Computed values

When Al3GaTi12 (space group Pmmm) is calculated with r²SCAN, the bulk modulus B is 112 GPa.